Computed values

At the mBEEF level, the Ir-Ag compound IrAg7 (Fm-3m, No. 225) shows a cell volume V of 534.1 Å³, a number of atoms in the cell of 32 and a volume per atom of 16.69 Å³.
According to r2SCAN+rVV10, K2SeBr6 (P4/mnc, No. 128) has a unit cell volume (Z = 2) of 552.2 Å³.
According to DFT-r2SCAN, Cu3AlO6 (copper aluminum oxide) (R3, No. 146) has a volume of the conventional unit cell (hexagonal axes) of 275.7 Å³, a number of formula units Z of 3 and a volume per atom of 9.190 Å³.
According to DFT-PBEsol, BaMoS4 (barium molybdenum sulfide) (I4_1/a, No. 88) has a unit-cell volume of 655.5 Å³ and a number of formula units Z of 4.
At the DFT-r2SCAN level, the Ca-Hf-Pt compound CaHfPt (P4/nmm, No. 129) shows a cell volume V of 150.7 Å³ and a number of atoms in the cell of 6.
According to r2SCAN+rVV10, the Ti-Rh-Zn compound TiRh2Zn (P4/mmm, No. 123) has a volume of the conventional unit cell (Z = 1) of 55.57 Å³.
According to rSCAN, wurtzite SiC has a unit-cell volume of 41.39 Å³ and a number of formula units Z of 2.
According to DFT-PBEsol, MgV4AlC2 (magnesium vanadium aluminum carbide) (P-6m2, No. 187) has a unit cell volume (Z = 1) of 98.73 Å³ and a volume per atom of 12.34 Å³.
According to DFT-r2SCAN, In2Ga5As7 (I-4m2) has a cell volume (Z = 2) of 680.8 Å³.
At the PET-OMat-S+D3(BJ) (machine-learned potential) level, trigonal Te shows a unit cell volume of 98.20 Å³, a number of atoms in the cell of 3 and a volume per atom of 32.73 Å³.
At the MACE-MPA-0 (machine-learned potential) level, Sn4SeTe3 (Pmmm, No. 47) shows a unit cell volume of 251.7 Å³ and a number of formula units Z of 1.
At the DFT-PBEsol level, FeGe2 (iron germanide) (Fmmm, No. 69) shows a unit cell volume of 331.5 Å³, a number of atoms in the cell of 24 and a volume per atom of 13.81 Å³.
According to DFT-PBEsol, AuCrO2 (gold chromium oxide) (C2/m, No. 12) has a unit cell volume of 92.60 Å³, a number of formula units Z of 2 and a volume per atom of 11.57 Å³.
According to MACE-MPA-0 (machine-learned potential), CdZnSSe (R3m) has a unit cell volume (hexagonal axes) of 300.2 Å³ and a number of atoms in the cell of 12.
According to DFT-r2SCAN, Ra2OsO6 (Fm-3m) has a unit-cell volume of 592.6 Å³ and a number of atoms in the cell of 36.
At the r2SCAN+SOC level, the Y-Ru-Cu compound YRuCu (Imma, No. 74) shows a volume of the conventional unit cell (Z = 4) of 203.7 Å³.
According to DFT-r2SCAN, the Pt-Au compound Pt3Au (Pm-3m, No. 221) has a cell volume of 63.16 Å³ and a number of atoms in the cell of 4.
At the DFT-PBE level, Ti3Co3Ge2Si (P-6) shows a volume of the unit cell of 121.7 Å³ and a number of formula units Z of 1.
At the SevenNet-l3i5+D3(BJ) (machine-learned potential) level, Y2CI2 (P-3m1, No. 164) shows a cell volume of 131.5 Å³ and a number of formula units Z of 1.
According to r2SCAN+rVV10, CoGaTe3 (cobalt gallium telluride) (P-3m1, No. 164) has a cell volume V (10 atoms) of 251.3 Å³.
At the DFT-PBEsol level, Mg2Zn3S5 (R3m) shows a unit cell volume (hexagonal axes) of 614.9 Å³ and a number of atoms in the cell of 30.
According to MACE-MPA-0 (machine-learned potential), ZrSn3Si4S2O14 (Pm) has a unit cell volume of 318.8 Å³ and a number of formula units Z of 1.
At the DFT-r2SCAN level, BiCuF6 (bismuth copper fluoride) (P2_1/c, No. 14) shows a volume of the conventional unit cell (16 atoms) of 243.2 Å³.
At the DFT-r2SCAN level, Y2AsTe (C2/m, No. 12) shows a unit cell volume (8 atoms) of 215.9 Å³.
At the WC level, Cs2BaH4 (cesium barium hydride) (I4/mmm, No. 139) shows a cell volume V (Z = 2) of 400.1 Å³ and a volume per atom of 28.58 Å³.
According to DFT-HSE06, SrYAuSe3 (P21/m) has a conventional cell volume (Z = 2) of 313.7 Å³.
At the DFT-r2SCAN level, delta-AuSn (P6_3/mmc, No. 194) shows a unit cell volume (Z = 2) of 91.82 Å³.
At the DFT-r2SCAN level, the Ba-Ag-Au compound Ba2AgAu6 (Cmcm, No. 63) shows a volume of the conventional unit cell (36 atoms) of 824.0 Å³.
At the DFT-r2SCAN level, rock-salt TiC (Fm-3m) shows a unit cell volume (Z = 4) of 81.36 Å³.
At the PET-MAD-S 1.6+D3(BJ) (machine-learned potential) level, RuSn (Pm-3m) shows a unit-cell volume (Z = 1) of 32.40 Å³.
At the SevenNet-0 (machine-learned potential) level, LiScZn4Ge4 (lithium scandium zinc germanide) (P4mm, No. 99) shows a unit cell volume of 183.3 Å³ and a number of atoms in the cell of 10.
According to DFT-r2SCAN, La2NiSnO6 (lanthanum nickel tin oxide) (P2_1/c, No. 14) has a unit cell volume of 258.4 Å³ and a number of formula units Z of 2.